First-principles data

Within DFT (PBEsol), Pt4AgTiCu4 (space group Pmmm) is found to have a volume of the unit cell of 137.5 Å³, a number of formula units Z of 1 and a volume per atom of 13.75 Å³. Within DFT (PBEsol), L21 HfAu2In is found to have a cell volume (Z = 4) of 298.8 Å³. Within DFT (PBEsol), Li2Eu (space group Fd-3m) is found to have a cell volume V of 637.6 Å³, a number of atoms in the cell of 24 and a volume per atom of 26.57 Å³. monoclinic Ta7WC6Si2 (space group Cm) was studied in DFT (PBE), where its volume of the conventional unit cell equals 408.5 Å³ and its number of atoms in the cell equals 32. Within SevenNet-0+D3(BJ) (machine-learned potential), monoclinic InAl3Ga3P4Sb3 (space group Cm) is found to have a cell volume of 671.1 Å³ and a number of formula units Z of 2. rhombohedral Tl8TeCl6 (space group R-3) was studied in r2SCAN+rVV10, where its volume of the conventional unit cell (hexagonal axes) equals 1466 Å³ and its number of atoms in the cell equals 45. Within HSE06 hybrid DFT, monoclinic Pb2SnZnTe4 (space group Pm) is found to have a conventional cell volume (Z = 1) of 309.6 Å³. tetragonal ThCu2Ge2 (space group I4/mmm) was studied in r2SCAN meta-GGA, where its volume of the unit cell equals 175.3 Å³, its number of formula units Z equals 2 and its volume per atom equals 17.53 Å³. Within GFN1-xTB (tight binding), orthorhombic Ti4VCN4 (space group Immm) is found to have a unit cell volume of 174.6 Å³ and a number of atoms in the cell of 20. RuIr7 (space group Fm-3m) was studied in r2SCAN meta-GGA, where its unit cell volume (Z = 4) equals 450.9 Å³. Within DFT (PBEsol), orthorhombic Na2ZnCuF6 (space group Amm2) is found to have a unit cell volume of 454.1 Å³ and a number of atoms in the cell of 40. Within r2SCAN meta-GGA, cubic ScNi2Al (space group Fm-3m) is found to have a volume of the conventional unit cell of 216.8 Å³ and a number of formula units Z of 4. Within r2SCAN meta-GGA, rhombohedral K2Pb2S3 (space group R32) is found to have a conventional cell volume (hexagonal axes) of 739.6 Å³, a number of atoms in the cell of 21 and a volume per atom of 35.22 Å³. tetragonal HfTiTl2 (space group I4/mmm) was studied in r2SCAN meta-GGA, where its cell volume V equals 168.0 Å³ and its number of formula units Z equals 2. orthorhombic Pb2Pa2O7 (space group Cmmm) was studied in r2SCAN meta-GGA, where its volume of the conventional unit cell (22 atoms) equals 340.8 Å³. RuCu3Si3 (space group P-1) was studied in r2SCAN meta-GGA, where its unit cell volume (Z = 10) equals 896.7 Å³. Within M06-SX, cubic PdSn2 (space group Fm-3m) is found to have a cell volume of 270.2 Å³, a number of formula units Z of 4 and a volume per atom of 22.52 Å³. Within r2SCAN meta-GGA, monoclinic AgSnF6 (space group P2_1/c) is found to have a unit cell volume of 225.8 Å³ and a number of atoms in the cell of 16. Rb2TeS2 (space group Imm2) was studied in r2SCAN+rVV10, where its volume of the unit cell equals 313.8 Å³, its number of atoms in the cell equals 10 and its volume per atom equals 31.38 Å³. Within DFT (PBEsol), AgAuNiSb (space group P3m1) is found to have a conventional cell volume of 69.86 Å³, a number of formula units Z of 1 and a volume per atom of 17.46 Å³. Within DFT (PBEsol), tetragonal MoPt (space group P4/mmm) is found to have a unit-cell volume of 29.80 Å³, a number of atoms in the cell of 2 and a volume per atom of 14.90 Å³. Within r2SCAN meta-GGA, orthorhombic CaSiB (space group Immm) is found to have a conventional cell volume (12 atoms) of 193.3 Å³. Ca3CuN2O (space group P4/mmm) was studied in DFT (PBEsol), where its volume of the unit cell (7 atoms) equals 101.8 Å³. Within PBE+U, monoclinic Ca3CoSi2O8 (space group C2/c) is found to have a volume of the unit cell of 683.8 Å³ and a number of formula units Z of 4. Within r2SCAN meta-GGA, ZnAl2SeS3 (space group P1) is found to have a conventional cell volume (Z = 1) of 151.9 Å³ and a volume per atom of 21.70 Å³. Within GFN1-xTB (tight binding), rhombohedral Ga4Al3NP6 (space group R3m) is found to have a cell volume V (hexagonal axes) of 870.6 Å³ and a number of atoms in the cell of 42. Within r2SCAN+rVV10, hexagonal Ti3Ru3As2P (space group P-6) is found to have a unit cell volume (9 atoms) of 129.9 Å³. Within r2SCAN meta-GGA, rhombohedral Mg4HgO5 (space group R-3m) is found to have a cell volume (hexagonal axes) of 321.3 Å³ and a number of formula units Z of 3. Within CHGNet 0.3.0 (machine-learned potential), Ba3ZrTi2O9 (space group P4mm) is found to have a cell volume V of 210.1 Å³ and a number of atoms in the cell of 15. orthorhombic ordered Mg0.25Zn0.75O (space group Amm2) was studied in r2SCAN meta-GGA, where its volume of the unit cell equals 198.1 Å³ and its number of atoms in the cell equals 16. tetragonal Cu3Ni (space group P4/mmm) was studied in PET-OMat-S (machine-learned potential), where its cell volume equals 45.88 Å³ and its number of formula units Z equals 1. Within SevenNet-0 (machine-learned potential), cubic Cs2AgGaF6 (space group Fm-3m) is found to have a cell volume (40 atoms) of 719.4 Å³ and a volume per atom of 17.99 Å³.